Computed values

[HSE06+D3(BJ)] C3H5As3O8 (space group Cmc2_1, No. 36): formation energy = -0.56 eV per atom
[N12] CdGa5Ba5 (space group P-6m2, No. 187): formation energy = -0.37 eV per atom
[r2SCAN+U] Mn3NbP6O24 (space group R3, No. 146): formation energy = -2.27 eV per atom
[GGA-PBEsol] Ni5Ag (space group Cmmm): formation energy = 0.16 eV per atom
[DFT-LDA] ErMg2Hg3 (space group P-3m1): formation energy = -0.48 eV per atom
[r2SCAN+rVV10] monoclinic B2S3 (space group P21/c): formation energy = -0.48 eV per atom [measured: formation enthalpy -252.3 kJ/mol (monoclinic, 298 K)]
[BLYP] Co5W4Nb (space group P4/mmm, No. 123): formation energy = 0.19 eV per atom
[PET-OMat-S (machine-learned potential)] CoFe3Ca2Si4 (space group C222, No. 21): formation energy = -0.50 eV per atom
[SCAN+rVV10] Al2Au8Mg (space group C2/m, No. 12) (remark: doubtful: it includes the strain energy of another functional's geometry): formation energy = -0.44 eV per atom
[r²SCAN] UYPb2O8 (space group Cmmm, No. 65): formation energy = -2.34 eV per atom
[r²SCAN] In3Au6Cu (space group R-3, No. 148): formation energy = -0.15 eV per atom
[MS2] MgLiAs (space group F-43m, No. 216): formation energy = -0.79 eV per atom